Simulation summary

compound	symmetry	functional	result
cubic Ra$_{2}$PuTiO$_{6}$	Fm$\bar{3}$m	r²SCAN shifted to the HSE06 gap	direct absorption onset at α = 10 μm⁻¹ 3.71 eV; absorption coefficient at 589 nm from direct transitions 0.00 per μm; ideal solar cell efficiency for a 0.5 μm thick absorber with direct absorption only 0.9 %
cubic Cs$_{3}$Re$_{3}$S$_{4}$I$_{4}$	Fm$\bar{3}$m	r²SCAN shifted to the HSE06 gap + spin-orbit coupling	direct absorption onset at α = 10 μm⁻¹ 3.42 eV; absorption coefficient at 589 nm from direct transitions 0.00 per μm; ideal solar cell efficiency for a 0.5 μm thick absorber with direct absorption only 3.8 %
pyrochlore ytterbium dititanate	-	r²SCAN shifted to the HSE06 gap	direct absorption onset at α = 10 μm⁻¹ 4.42 eV; absorption coefficient at 589 nm from direct transitions 0.00 per μm; ideal solar cell efficiency for a 0.5 μm thick absorber with direct absorption only 0.0 %
triclinic KRuHCl$_{6}$	P$\bar{1}$	r²SCAN+rVV10 shifted to the HSE06 gap	direct absorption onset at α = 10 μm⁻¹ 1.95 eV; ideal solar cell efficiency for a 0.5 μm thick absorber with direct absorption only 26.5 %
Na6SrBr8	Fm-3m	r²SCAN+rVV10 shifted to the HSE06 gap	direct absorption onset at α = 10 μm⁻¹ 6.31 eV; absorption coefficient at 589 nm from direct transitions 0.00 per μm; ideal solar cell efficiency for a 0.5 μm thick absorber with direct absorption only 0.0 %